Task: estimate the OFR2 result for KMgSbBr4Cl2 [C2].
Answer: volume of the unit cell 565.3 Å³ and number of formula units Z 2

Task: estimate the r2SCAN result for Zr2AuGa [Pmmm].
Answer: unit cell volume 76.50 Å³ and number of atoms in the cell 4

Q: What does r²SCAN+D4 give for Ta2CSe2 [P-3m1]?
A: The unit cell volume is 87.35 Å³, the number of atoms in the cell is 5 and the volume per atom is 17.47 Å³.

Q: What does PBE give for Ir2PtRuSi4 [Pm]?
A: The volume of the unit cell is 115.7 Å³ and the number of atoms in the cell is 8.

Task: estimate the WC result for strontium disulfide [I4/mmm].
Answer: volume of the conventional unit cell (6 atoms) 151.7 Å³ and volume per atom 25.29 Å³

Q: What does PET-OMat-S (machine-learned potential) give for Ti2MoCN2 [P3m1]?
A: The conventional cell volume is 59.72 Å³, the number of formula units Z is 1 and the volume per atom is 9.954 Å³.

Q: What does r2SCAN give for Fe2Ga [I4/mmm]?
A: The conventional cell volume is 74.46 Å³, the number of formula units Z is 2 and the volume per atom is 12.41 Å³.

Q: What does r²SCAN+rVV10 give for AgTiVO5 [P21/c]?
A: The unit cell volume is 414.1 Å³ and the number of formula units Z is 4.

Task: estimate the PET-OMAD-S (machine-learned potential) result for Hf3CN2 [C2/m].
Answer: unit cell volume 279.7 Å³ and number of formula units Z 4

Q: What does r2SCAN give for LiIrBi2O6 [R3]?
A: The unit-cell volume (hexagonal axes, Z = 3) is 378.8 Å³.

Task: estimate the r2SCAN result for Sm2GaSbO7 [Imma].
Answer: unit cell volume (44 atoms) 550.9 Å³ and volume per atom 12.52 Å³

Task: estimate the PBE result for AgGeN [P63mc].
Answer: cell volume V (Z = 2) 87.84 Å³ and volume per atom 14.64 Å³

Q: What does r2SCAN give for SnSb2As [Pmm2]?
A: The unit cell volume (Z = 1) is 112.1 Å³.

Task: estimate the r²SCAN+rVV10 result for Y2CdCl8 [C2/m].
Answer: unit cell volume (Z = 2) 543.2 Å³

Task: estimate the vdW-DF result for ZrVS2Se2 [P-3m1].
Answer: cell volume (Z = 1) 144.5 Å³

Task: estimate the PET-OMAD-S (machine-learned potential) result for Sn5Ge6C [P3m1].
Answer: unit-cell volume (Z = 1) 307.5 Å³

Task: estimate the LDA result for Cd2InSbO6 [R3].
Answer: unit cell volume (hexagonal axes, 30 atoms) 367.8 Å³ and volume per atom 12.26 Å³

Task: estimate the r²SCAN+rVV10 result for cubic spinel CuIn5S8.
Answer: cell volume (56 atoms) 1220 Å³

Task: estimate the PBE result for CsYZn8 [C2/m].
Answer: volume of the unit cell (Z = 2) 505.6 Å³

Task: estimate the HSE06 result for CdLu2SiO6 [R-3].
Answer: cell volume (hexagonal axes) 346.0 Å³ and number of formula units Z 3

Q: What does LDA give for Ti4B2PSe [P-6m2]?
A: The unit cell volume (8 atoms) is 105.2 Å³.

Q: What does SevenNet-l3i5 (machine-learned potential) give for BaCaCdSe3 [Cmcm]?
A: The unit cell volume (24 atoms) is 717.9 Å³ and the volume per atom is 29.91 Å³.

Q: What does r²SCAN+D3(BJ) give for C6Br6 [P21/c]?
A: The volume of the conventional unit cell is 504.4 Å³, the number of atoms in the cell is 24 and the volume per atom is 21.02 Å³.

Q: What does r2SCAN give for Na2Hg3O4 [C2/m]?
A: The volume of the unit cell (Z = 2) is 302.8 Å³ and the volume per atom is 16.82 Å³.